[r2SCAN+U] iron scandium vanadium oxide Fe2ScVO6 (R3): volume of the conventional unit cell (hexagonal axes, Z = 3) = 315.6 Å³
[r2SCAN+D3(BJ)] In3GaTe2Se2 (R3m): volume of the conventional unit cell (hexagonal axes, 24 atoms) = 750.6 Å³
[DFT-PBE] Mg-Pt-Au compound Mg4PtAu (I4/mcm): volume of the conventional unit cell (Z = 4) = 482.9 Å³, volume per atom = 20.12 Å³
[DFT-PBEsol] cesium gadolinium silver chloride Cs2GdAgCl6 (Fm-3m): volume of the conventional unit cell (Z = 4) = 1196 Å³, volume per atom = 29.90 Å³